First-principles data

- C8H12FN7O3 [P-1]: r2SCAN+rVV10 field gradient Vzz (F) 28.5 ×10²¹ V/m², field gradient's asymmetry (F) 0.07
- Ru<sub>2</sub>Nb<sub>3</sub>HfN<sub>6</sub> [P3m1]: PET-OMAD-S (machine-learned potential) lowest optical phonon at the zone centre (negative if imaginary) -178.7 cm⁻¹
- BiLiTe<sub>2</sub> (110) surface [I4<sub>1</sub>/amd]: r2SCAN+rVV10 surface energy 0.4 J/m²
- Cr<sub>3</sub>Na<sub>2</sub>Cl<sub>8</sub> [C2/m]: r2SCAN+U+rVV10 mean Bader charge (Na) 0.89 e, mean Bader charge (Cr) 1.39 e, mean Bader charge (Cl) -0.74 e
- YScPd2 [P4/mmm]: r2SCAN field gradient Vzz (Y) 1.94 ×10²¹ V/m², field gradient's asymmetry (Y) 0.00, field gradient Vzz (Sc) -0.65 ×10²¹ V/m², field gradient's asymmetry (Sc) 0.00, quadrupole coupling size (Sc) 3.45 MHz, highest NQR line (Sc) 0.740 MHz
- beta-Si<sub>3</sub>N<sub>4</sub>, O–Ge defect pair (ON–GeSi): r2SCAN (remark: the host may rearrange around Ge_Si–O_N(-3); some electrons of Ge_Si–O_N(-3) may be the host's own) transition level above valence band (-1/-3) 5.01 eV
- Ga<sub>3</sub>Cu<sub>3</sub>Te<sub>4</sub>Se<sub>2</sub> [C2], Cu on the Ga site (CuGa), site 4c at 0.21 0.99 0.47: r2SCAN+rVV10 with HSE06 band edges transition level above valence band (0/-1) 0.07 eV, transition level below conduction band (0/-1) 1.24 eV, transition level above valence band (-1/-2) 0.31 eV, transition level below conduction band (-1/-2) 1.00 eV
- AuGe<sub>2</sub>Se<sub>2</sub> [C2/m]: r2SCAN+rVV10 nearest neighbours (Ge–Se) 2.39 Å, nearest neighbours (Au–Ge) 2.50 Å